DFT results

ordered LiMg0.5Zn0.5Bi (#115) was studied in LDA, where its cell volume per atom equals 23.3 Å³/atom. Within r2SCAN, PbMgPr (#139) is found to have a cell volume per atom of 28.6 Å³/atom. AlScNiS4 (#11) was studied in r²SCAN+rVV10, where its cell volume per atom equals 20.4 Å³/atom. ZnAu2MgBa (#119) was studied in r2SCAN, where its cell volume per atom equals 23.9 Å³/atom.